Simulation summary

Q: What does GGA-PBEsol give for Zn2TiO4 (C2/m)?
A: The cell volume V is 155.5 Å³, the number of formula units Z is 2 and the volume per atom is 11.11 Å³.

Q: What does GGA-PBE give for trigonal tantalum tungsten molybdenum arsenide (TaWMoAs₃) (P3m1, trigonal)?
A: The cell volume V (6 atoms) is 100.9 Å³.